First-principles data

When PtPdFe₂ (Cmmm, orthorhombic) is calculated with r²SCAN, the energy above the convex hull is 0.0 meV per atom, the crystal binding energy relative to isolated atoms is 5.02 eV atom⁻¹, the density of states at the Fermi energy is 0.59 per eV per atom, the bare linear specific-heat coefficient γb is 5.56 mJ/(mol K²), the theoretical density is 12.43 g/cm3 and the ΔHf (incl. SOC) is -0.235 eV atom⁻¹.